Computed values

monoclinic gallium oxide, lithium–lithium complex (Li(Ga)–Li(i)) by PBE0 => E_bind ((Li(Ga)–Li(i))^{+1} from Li(Ga)^{0} + Li(i)^{+1}, isolated defects minus complex) 0.81 eV, E_bind ((Li(Ga)–Li(i))^{0} from Li(Ga)^{-1} + Li(i)^{+1}, isolated defects minus complex) 1.17 eV, E_bind ((Li(Ga)–Li(i))^{-1} from Li(Ga)^{-2} + Li(i)^{+1}, isolated defects minus complex) 1.77 eV